Calculated properties

r²SCAN+rVV10 predicts that non-crystalline Si₀.₈₃Ba₀.₁₇Ox (remark: a learned potential made the glass) has a glass-limit thermal conductivity at 300 K from Cahill's formula of 0.83 W/(m·K), a Cahill–Pohl κ_min(T → ∞) of 0.91 W/(m·K), a v_L of 4.61 km s⁻¹ and a transverse sound velocity of 2.72 km s⁻¹. r²SCAN+rVV10 predicts that non-crystalline La₀.₃₂Nb₀.₂₈Zr₀.₂₈Bi₀.₁₂Ox (remark: a learned potential made the glass) has a glass-limit thermal conductivity at 300 K from Cahill's formula of 0.80 W/(m·K), a Cahill–Pohl κ_min(T → ∞) of 0.87 W/(m·K), a v_L of 4.56 km s⁻¹ and a transverse sound velocity of 2.38 km s⁻¹. r²SCAN+rVV10 predicts that non-crystalline Al₀.₄₃Si₀.₂₁Hf₀.₁₈Ta₀.₁₈Ox (remark: a learned potential made the glass) has a glass-limit thermal conductivity at 300 K from Cahill's formula of 1.0 W/(m·K), a Cahill–Pohl κ_min(T → ∞) of 1.1 W/(m·K), a v_L of 5.24 km s⁻¹ and a transverse sound velocity of 2.90 km s⁻¹. r²SCAN+rVV10 gives non-crystalline HfSiZrOx (Hf:Si:Zr = 59:30:11) (remark: a learned potential made the glass) a glass-limit thermal conductivity at 300 K from Cahill's formula of 0.92 W/(m·K), a Cahill–Pohl κ_min(T → ∞) of 1.0 W/(m·K), a v_L of 4.76 km s⁻¹ and a transverse sound velocity of 2.60 km s⁻¹. r²SCAN+rVV10 predicts that non-crystalline Se₀.₆₆Sb₀.₂₄Ge₀.₁ (remark: a learned potential made the glass; its conductivities tend to be high) has a glass-limit thermal conductivity at 300 K from Cahill's formula of 0.26 W/(m·K), a Cahill–Pohl κ_min(T → ∞) of 0.27 W/(m·K), a v_L of 2.25 km s⁻¹ and a transverse sound velocity of 1.21 km s⁻¹. r²SCAN+rVV10 gives amorphous Ta52Y37Si11 oxide (remark: a learned potential made the glass) a glass-limit thermal conductivity at 300 K from Cahill's formula of 0.86 W/(m·K), a Cahill–Pohl κ_min(T → ∞) of 0.95 W/(m·K), a v_L of 4.70 km s⁻¹ and a transverse sound velocity of 2.47 km s⁻¹. r²SCAN+rVV10 gives non-crystalline In₀.₄₄Ga₀.₃Zr₀.₂₆Ox (remark: a learned potential made the glass) a glass-limit thermal conductivity at 300 K from Cahill's formula of 0.97 W/(m·K), a Cahill–Pohl κ_min(T → ∞) of 1.1 W/(m·K), a v_L of 5.39 km s⁻¹ and a transverse sound velocity of 2.72 km s⁻¹. r²SCAN+rVV10 predicts that non-crystalline Ti₀.₅Si₀.₂₄La₀.₁₃Nb₀.₁₃Ox (remark: a learned potential made the glass) has a glass-limit thermal conductivity at 300 K from Cahill's formula of 1.0 W/(m·K), a Cahill–Pohl κ_min(T → ∞) of 1.2 W/(m·K), a v_L of 5.63 km s⁻¹ and a transverse sound velocity of 2.92 km s⁻¹.